{"formula": "orthorhombic Zr2Ni3Si4 (zirconium nickel silicide)", "sg": "#64", "xc": "r2SCAN", "unit cell volume (36 atoms) [Å³]": 486.7}
{"formula": "orthorhombic AgPdPtO4 (silver palladium platinum oxide)", "sg": "#74", "xc": "r2SCAN", "unit cell volume (28 atoms) [Å³]": 361.5}
{"formula": "monoclinic Ba2SiSb6", "sg": "#15", "xc": "r2SCAN", "unit cell volume [Å³]": 1254, "number of formula units Z": 4}
{"formula": "Cu6S5Te", "sg": "P3m1", "xc": "PBE", "unit cell volume [Å³]": 227.5, "number of atoms in the cell": 12}
{"formula": "rhombohedral Sn2TaSe6 (tin tantalum selenide)", "sg": "#148", "xc": "rev-vdW-DF2", "unit cell volume (hexagonal axes) [Å³]": 692.1, "number of atoms in the cell": 27}
{"formula": "CaHfPt2Al", "sg": "I-4m2", "xc": "r2SCAN", "unit cell volume [Å³]": 206.3, "number of atoms in the cell": 10}
{"formula": "SrTiO2F", "sg": "Pnma", "xc": "r2SCAN", "unit cell volume [Å³]": 255.8, "number of atoms in the cell": 20, "volume per atom [Å³]": 12.79}
{"formula": "tetragonal CaRh4P3 (calcium rhodium phosphide)", "sg": "#123", "xc": "PBEsol", "unit cell volume (Z = 1) [Å³]": 117.7}